First-principles data

[r2SCAN, against HSE06's band edges] orthorhombic Y2W3O12, F interstitial: EC − ED = 4.62 eV, acceptor level above the VBM = 1.75 eV, depth of the defect's deepest level from the nearer band edge = 1.75 eV
[r2SCAN, against HSE06's band edges] BiCuOS (P4/nmm, #129), Cu-site Ni: EC − ED = 0.47 eV, depth of the defect's deepest level from the nearer band edge = 0.47 eV, EA − EV of the dopant = 0.98 eV
[r2SCAN, against HSE06's band edges] AgZnAuSiTe4 (I-4, #82), H interstitial: EC − ED = 0.62 eV, acceptor level above the VBM = 0.48 eV, depth of the defect's deepest level from the nearer band edge = 0.48 eV, formation energy of H_i⁺ at the VBM relative to H2 gas = 1.12 eV
[r2SCAN, against HSE06's band edges] IrN2 (P2_1/c, #14), Si interstitial: EC − ED = 0.70 eV, acceptor level above the VBM = 0.80 eV, depth of the defect's deepest level from the nearer band edge = 0.44 eV
[r2SCAN, against HSE06's band edges] Pb3TiO5 (P21), interstitial Li: EC − ED = 0.73 eV, acceptor level above the VBM = 2.83 eV, depth of the defect's deepest level from the nearer band edge = 0.73 eV